Calculated properties

compound; space group; functional; K0 [GPa]; modulus of elasticity in shear [GPa]; E [GPa]
hexagonal NbMo3Re3; P-6m2, no. 187; r2SCAN+rVV10; 303; 97; 264